DFT results

BaSrHf2O6 (P4_2/mcm) / r2SCAN+rVV10 / unit cell volume (20 atoms) 281.0 Å³
CaLaFeMoO6 (Pc) / r2SCAN+U / conventional cell volume (Z = 2) 243.6 Å³
Na2NbAsO6 (Imma) / r2SCAN meta-GGA / unit cell volume (Z = 4) 500.0 Å³
Ni3Cu4Zn (C2/m) / r2SCAN meta-GGA / unit cell volume 178.9 Å³ / number of atoms in the cell 16 / volume per atom 11.18 Å³
MgH2OCl2 (Pnma) / MACE-MPA-0+D3(BJ) (machine-learned potential) / unit cell volume (24 atoms) 366.8 Å³
CaSi2 (Fm-3m) / DFT (PBEsol) / cell volume V 276.6 Å³ / number of atoms in the cell 12 / volume per atom 23.05 Å³
CaCu2Si2 (I4/mmm) / DFT (PBE) / unit cell volume (10 atoms) 163.9 Å³
LaPdCuZn (R3m) / DFT (PBEsol) / cell volume V (hexagonal axes, Z = 3) 232.7 Å³
Bi2O3 (P31c) / MACE-MPA-0 (machine-learned potential) / cell volume V 341.6 Å³ / number of atoms in the cell 20
NbV2O6 (Pca2_1) / r2SCAN+U / conventional cell volume 380.2 Å³ / number of atoms in the cell 36 / volume per atom 10.56 Å³
Na2AuClBr2 (P3m1) / PET-MAD-S 1.6 (machine-learned potential) / volume of the unit cell (Z = 1) 147.9 Å³ / volume per atom 24.65 Å³
In4AuSb5 (I-4) / DFT (PBEsol) / unit-cell volume (Z = 2) 667.9 Å³
TiCu (P-6m2) / r2SCAN meta-GGA / volume of the conventional unit cell (Z = 1) 28.28 Å³
Y2RhPt3Si4 (P-4m2) / r2SCAN meta-GGA / volume of the unit cell 168.6 Å³ / number of atoms in the cell 10 / volume per atom 16.86 Å³
TaTiSi (P-62m) / rev-vdW-DF2 / unit cell volume (Z = 3) 141.6 Å³
Li2Ni3SbO8 (R-3m) / DFT (PBEsol) / cell volume (hexagonal axes) 423.0 Å³ / number of formula units Z 3 / volume per atom 10.07 Å³